Cu2HgSnSe2S2 (C2) by HSE06+SOC => maximum hole effective mass over all directions 1.2 mₑ, hole DOS effective mass 0.88 mₑ, N_v at room temperature 2.1e+19 cm⁻³
Ti2S3 (C2/m) by hybrid DFT (HSE06) => maximum hole effective mass over all directions 9.3 mₑ, hole DOS effective mass 2.6 mₑ, N_v at room temperature 1e+20 cm⁻³